Calculated properties

compound	symmetry	system	functional	remark	result
Ruddlesden–Popper Sr3Ti2O7	I4/mmm	O vacancy, site 2b at 0 0 0.5	HSE	further charges may be stable	transition level above valence band (+2/+1) 3.46 eV; transition level below conduction band (+2/+1) 0.00 eV; transition level above valence band (+1/0) 3.46 eV; transition level below conduction band (+1/0) 0.00 eV
Zn(NH3)CO3	Pna21	F on O's site, site 4a at 0.22 0.97 0.17	HSE	-	transition level above valence band (+1/-1) 3.36 eV; transition level below conduction band (+1/-1) 2.44 eV
AsS2	P21	As vacancy, site 2a at 0.27 0.28 0.94	HSE	From another starting structure this defect rearranged the whole cell, so a lower form exists, its energies are upper limits, and its levels may be wrong	transition level above valence band (+1/-1) 1.12 eV; transition level below conduction band (+1/-1) 0.94 eV
rock-salt PbSe	Fm-3m	Tl on Pb's site	DD-RSH-CAM	-	transition level above valence band (0/-1) 0.00 eV; transition level below conduction band (0/-1) 0.53 eV
La2Cu2O2TeS	P4mm	substitutional N impurity at the S site	DD-RSH-CAM	further charges may be stable	transition level above valence band (0/-1) 0.65 eV; transition level below conduction band (0/-1) 1.94 eV
apatite-type Ba5V3O12F	-	F on the O site, Wyckoff position 12i (0.09, 0.35, 0.58)	DD-RSH-CAM	-	transition level above valence band (+1/0) 3.97 eV; transition level below conduction band (+1/0) 3.95 eV
chalcopyrite ZnSnN2	-	substitutional Sb impurity at the Sn site	DD-RSH-CAM	-	transition level above valence band (+1/0) 1.25 eV; transition level below conduction band (+1/0) 0.00 eV
Rb2GeS3	C2/m	Cl on S's site, site 4i at 0.39 0 0.59	r2SCAN+rVV10 with HSE06 band edges	-	transition level above valence band (+1/0) 2.08 eV; transition level below conduction band (+1/0) 1.31 eV; transition level above valence band (0/-1) 2.18 eV; transition level below conduction band (0/-1) 1.21 eV
Ba3ZnNb2O9	P-3m1	Zn on Ba's site, site 2d at 1/3 2/3 0.34	HSE	-	transition level above valence band (+3/+2) 0.61 eV; transition level below conduction band (+3/+2) 3.74 eV; transition level above valence band (+2/0) 0.85 eV; transition level below conduction band (+2/0) 3.50 eV
ordered Mg0.2Cd0.8S	R3m	Cd monovacancy, crystallographic site 3a located at 0, 0, 0.8	r2SCAN+rVV10 with HSE06 band edges	further charges may be stable	transition level above valence band (+2/0) 0.60 eV; transition level below conduction band (+2/0) 1.78 eV; transition level above valence band (-1/-2) 1.27 eV; transition level below conduction band (-1/-2) 1.12 eV
a-O66.67Hf16.67Si16.67	-	substitutional C impurity at the O site, site average	HSE	this method failed its lab check; a learned potential made the glass	transition level above valence band (+2/+1) 2.75 eV; transition level below conduction band (+2/+1) 3.19 eV; transition level above valence band (+1/0) 3.11 eV; transition level below conduction band (+1/0) 2.83 eV; transition level above valence band (0/-1) 3.49 eV; transition level below conduction band (0/-1) 2.45 eV
AlN	-	substitutional Sc impurity at the Al site	r2SCAN with HSE06 band edges	-	transition level above valence band (+1/0) 0.14 eV; transition level below conduction band (+1/0) 5.46 eV